DFT results

At the r²SCAN level, hexagonal Zr<sub>4</sub>SnC<sub>3</sub> (P6<sub>3</sub>/mmc, #194) shows an average imaginary part of the interband relative permittivity (800–2500 nm) of 26.
According to r²SCAN, trigonal AgIrSbO<sub>6</sub> (P-31c, #163) has a principal EFG component V<sub>zz</sub> at the Ag site of 1.47 ×10²¹ V/m², an Ag quadrupolar asymmetry parameter η<sub>Q</sub> of 0.91, a principal EFG component V<sub>zz</sub> at the Sb site of 7.15 ×10²¹ V/m², a Sb quadrupolar asymmetry parameter η<sub>Q</sub> of 0.12, an absolute value of the nuclear quadrupole coupling constant of antimony of 93.9 MHz and a highest Sb NQR frequency of 28.1 MHz.